Simulation summary

Calculations on rubidium lanthanum plutonium selenide (Rb3La3PuSe8) (R-3m) with r²SCAN+rVV10 yield an enthalpy of formation of -1.96 eV/atom. With PBEsol, we obtain for intermetallic BaRhPb3 (I4mm) an enthalpy of formation of -0.39 eV/atom. With MACE-MPA-0 (machine-learned potential), we obtain for ZnHg2SSe2 (Cmc21) an enthalpy of formation of -0.37 eV/atom. With MS1, we obtain for Ti6CO2 (P-31m) (remark: doubtful: it includes the strain energy of another functional's geometry) an enthalpy of formation of -1.46 eV/atom. With r²SCAN+rVV10, we obtain for C20H10La2O18 (P-1) an enthalpy of formation of -1.04 eV/atom. With PBEsol, we obtain for Ti3TaCN3 (P4mm) an enthalpy of formation of -1.53 eV/atom. Calculations on GeSi2O6 (C2) with r2SCAN yield an enthalpy of formation of -2.59 eV/atom. With WC, we obtain for intermetallic Pd2AuIn2 (P3m1) an enthalpy of formation of -0.41 eV/atom. Calculations on Ba2Sc2O7C (P-3m1) with r2SCAN yield an enthalpy of formation of -2.98 eV/atom. With r²SCAN+U, we obtain for potassium sodium plutonium fluoride (K2NaPuF8) (I4/mmm) an enthalpy of formation of -3.27 eV/atom. With r2SCAN, we obtain for ZnNi2IrSc2Hf2 (R-3m) (2/2 superlattice) an enthalpy of formation of -0.61 eV/atom. Calculations on intermetallic TiCrRuAl (F-43m) with r2SCAN yield an enthalpy of formation of -0.61 eV/atom. With HSE06, we obtain for lanthanum telluride (La3Te4) (I-43d) an enthalpy of formation of -1.83 eV/atom. With r²SCAN+rVV10, we obtain for sodium uranium telluride (Na5UTe5) (C2/m) an enthalpy of formation of -1.00 eV/atom. With HSE06, we obtain for SrHSBr (P63mc) (remark: doubtful: it includes the strain energy of another functional's geometry) an enthalpy of formation of -1.53 eV/atom. Calculations on sodium tantalum vanadium sulfide (Na2TaVS4) (P-6) with SCAN (remark: doubtful: it includes the strain energy of another functional's geometry) yield an enthalpy of formation of -1.30 eV/atom.